Computed values

[SevenNet-0 (machine-learned potential)] BaGa2O4 (barium gallate) (C2): volume of the unit cell = 460.1 Å³, number of atoms in the cell = 28
[r²SCAN] Zr3AlC2 MAX phase (P63/mmc): conventional cell volume = 192.1 Å³, number of formula units Z = 2
[r²SCAN+D4] akimotoite (MgSiO3) (R-3): cell volume (hexagonal axes) = 261.0 Å³, number of atoms in the cell = 30
[r²SCAN] NiAs-type aluminum arsenide (P6_3/mmc): unit cell volume (4 atoms) = 72.26 Å³
[r²SCAN] Nb3MoBe2B2 (Pmm2): cell volume V = 94.96 Å³, number of formula units Z = 1, volume per atom = 11.87 Å³
[r²SCAN+rVV10] Zr(NH3)F4 (P-1): volume of the unit cell = 344.9 Å³, number of formula units Z = 4, volume per atom = 9.580 Å³
[r²SCAN+rVV10] Li2ZnBr4 (Pnma): unit cell volume = 747.6 Å³, number of atoms in the cell = 28, volume per atom = 26.70 Å³
[PBE] rock-salt zirconium nitride: conventional cell volume (Z = 4) = 96.96 Å³, volume per atom = 12.12 Å³
[r²SCAN] Pd2SnTe (P2_1/c): conventional cell volume (Z = 4) = 339.4 Å³
[PBEsol] GaGeN2 (P6_3/mmc): unit cell volume (Z = 2) = 94.38 Å³
[r²SCAN+U] Y2MoO6 (C2/c): unit-cell volume = 917.3 Å³, number of atoms in the cell = 72, volume per atom = 12.74 Å³
[r²SCAN] Ca5Cu6PbP6 (P-31m): unit cell volume (Z = 1) = 335.9 Å³
[PBE] BaYPb (P4/nmm): unit cell volume (6 atoms) = 232.7 Å³
[r²SCAN+D3(BJ)] C6Cl4S4 (P21/c): conventional cell volume = 559.4 Å³, number of formula units Z = 2, volume per atom = 19.98 Å³
[r²SCAN] Pb4MgTi2WO12 (Pmm2): volume of the conventional unit cell = 256.0 Å³, number of formula units Z = 1
[HSE06+D3] YAgTe2 (P-42_1m): unit-cell volume (Z = 2) = 221.9 Å³